DFT results

| crystal | space group | functional | result |
|---|---|---|---|
| Sr3WP4 | P-421c | DFT (r2SCAN) | cell volume V 426.6 Å³; number of atoms in the cell 16 |
| CsCO2F | Cm | PBE0 | unit-cell volume (Z = 2) 218.4 Å³ |
| HfZrSn2O8 | C2 | DFT (r2SCAN) | unit cell volume 273.6 Å³; number of atoms in the cell 24; volume per atom 11.40 Å³ |
| CsB3O5 | P212121 | revPBE | volume of the conventional unit cell (Z = 4) 555.8 Å³ |
| Na6Ge2Se7 | C2/c | r2SCAN+rVV10 | cell volume V 1549 Å³; number of atoms in the cell 60 |
| Ag2ZnSiTe4 | I-42m | SevenNet-l3i5 (machine-learned potential) | unit cell volume (Z = 2) 493.0 Å³; volume per atom 30.81 Å³ |
| CsKSe | P4/nmm | hybrid DFT (HSE06) | unit cell volume (6 atoms) 242.7 Å³ |
| CsBaTeF | P4/nmm | hybrid DFT (HSE06) | cell volume 276.3 Å³; number of atoms in the cell 8 |
| InAl3BN5 | R3m | DFT-PBEsol | cell volume (hexagonal axes, Z = 3) 315.3 Å³ |
| Ca2Fe6P5 | I4/mmm | DFT-PBE | unit cell volume 360.6 Å³; number of formula units Z 2; volume per atom 13.87 Å³ |
| table salt (NaCl) | - | SCAN | unit-cell volume 173.6 Å³; number of formula units Z 4; volume per atom 21.71 Å³ |
| Li2IrB2 | P4/mbm | DFT (r2SCAN) | cell volume 106.9 Å³; number of atoms in the cell 10 |
| Sr6La2Al5Ta3O24 | R-3m | hybrid DFT (HSE06) | volume of the unit cell (hexagonal axes) 1390 Å³; number of atoms in the cell 120; volume per atom 11.58 Å³ |
| RbLi4Br5 | I-4 | DFT (r2SCAN) | unit cell volume (20 atoms) 578.8 Å³ |
| LiMn2SnO6 | P1 | r2SCAN+U | volume of the unit cell (10 atoms) 102.9 Å³; volume per atom 10.29 Å³ |
| HgZn2BeSe4 | I-4 | DFT (r2SCAN) | unit cell volume 362.1 Å³; number of formula units Z 2 |
| TiZrS4 | P-6m2 | PBE+D3(BJ) | volume of the conventional unit cell 119.3 Å³; number of atoms in the cell 6 |
| Sc5Pt3 | P63/mcm | DFT (r2SCAN) | volume of the unit cell (Z = 2) 310.4 Å³ |
| Ti4Pt3Be5 | Amm2 | DFT (r2SCAN) | unit-cell volume 307.4 Å³; number of atoms in the cell 24 |
| AlAsS2 | P2/c | DFT (r2SCAN) | cell volume V 156.2 Å³; number of formula units Z 2 |
| 2H delafossite copper gallium oxide | - | DFT (LDA) | volume of the unit cell 85.83 Å³; number of formula units Z 2 |
| hafnium titanate (HfTiO4) | C2/m | CHGNet 0.3.0+D3(BJ) (machine-learned potential) | volume of the conventional unit cell 317.3 Å³; number of atoms in the cell 24; volume per atom 13.22 Å³ |
| WAlSi | P3212 | DFT (LDA) | conventional cell volume (Z = 3) 124.5 Å³ |
| Zr2PdAg3Al2 | P3m1 | DFT-PBEsol | cell volume 142.2 Å³; number of atoms in the cell 8 |
| Zn3S2Se | P3m1 | DFT (r2SCAN) | volume of the unit cell (Z = 1) 123.4 Å³ |
| La3GaP | C2/m | r2SCAN+rVV10 | unit cell volume (Z = 4) 617.4 Å³ |
| thallium bismuth selenide (TlBiSe2) | R-3m | DFT (r2SCAN) | unit cell volume (hexagonal axes) 362.2 Å³; number of formula units Z 3 |
| AgGaClBr3 | P1 | DFT (r2SCAN) | unit cell volume (6 atoms) 192.0 Å³ |
| tungsten (W) | - | DFT-PBE | volume of the conventional unit cell 32.24 Å³; number of atoms in the cell 2 |
| Zr4Co13C4 | Cmmm | DFT-PBE | unit cell volume (Z = 2) 500.6 Å³ |
| Tl3TaO4 | Pmn21 | hybrid DFT (HSE06) | volume of the conventional unit cell (Z = 2) 368.2 Å³; volume per atom 23.01 Å³ |
| NaRuO3 | P21/m | SevenNet-0 (machine-learned potential) | conventional cell volume 125.8 Å³; number of atoms in the cell 10; volume per atom 12.58 Å³ |